Computed values

formula & symmetry & functional & remark & magnetic moment [μB per atom] \\
\hline
Ca2Bi2O5 & P-1 & r²SCAN & - & 0.0 \\
Cd2MnSe3 & P6_3mc & SOGGA & not the ground state & 0.8 \\
CoIrRuW & Pmmm & r²SCAN & - & 0.0 \\
ScNiSi2 & Cmcm & r²SCAN & - & 0.0 \\
MoRe2S5Te & P3m1 & HSE06+D3(BJ) & - & 0.1 \\
HfTe4V2 & Cm & DFT-LDA & - & 0.0 \\
Lu3NaO12Rb4Ta2 & P222_1 & r2SCANh & - & 0.0 \\
CuO6SrTe & P312 & r²SCAN & - & 0.0 \\
GdZrB4 & P6/mmm & r²SCAN & - & 0.0 \\
Co5Al & Cmmm & r²SCAN & - & 1.4 \\
HfZrS6 & Pm & HSE06+D3 & - & 0.0 \\
Ba5SrAuScHf2Ti2O18 & Imm2 & r²SCAN & - & 0.0 \\
IrKNa2O4 & I-4 & r²SCAN & - & 0.2 \\
rock-salt LaAs & Fm-3m & r²SCAN & - & 0.0 \\
CrGaMnW & F-43m & r²SCAN & - & 0.5 \\
As3Ba2Sr3 & P6_3/mcm & r2SCAN+rVV10 & - & 0.1 \\
rhombohedral Cr2S3 & R-3 & r²SCAN & the magnetic order is undecided & 0.0 \\
LuO6V2 & P-1 & r2SCAN+U & - & 0.0 \\
CsMnF6 & R-3m & MS2 & - & 0.3 \\
GaY & Cmcm & GGA-PBE & - & 0.0 \\
Ag3Au3Ge4P12Si6 & R3m & r²SCAN & - & 0.0 \\
Nb2PbTi & P4_2/mmc & DFT-LDA & - & 0.0 \\
Co2NiSiO4 & Fmm2 & r²SCAN & - & 0.8 \\
CuF8Ta & C222_1 & r2SCAN+rVV10 & - & 0.0 \\
In2P2Sr & P6_3/mmc & HSE & - & 0.0 \\
Ba2CoRuO6 & C2/m & r2SCAN+U & - & 0.0 \\
CoFeSi & P6_3/mmc & WC & - & 0.7 \\
F8Na2Np & I4/mmm & r²SCAN & - & 0.1 \\
MnMoV6 & P4/mmm & r²SCAN & - & 0.0 \\
CoLa2 & R-3m & r²SCAN & - & 0.0 \\
Nb3Pb2Ti3 & R32 & MS0 & - & 0.2 \\
PdPt3Rh3 & R-3 & r²SCAN & - & 0.6 \\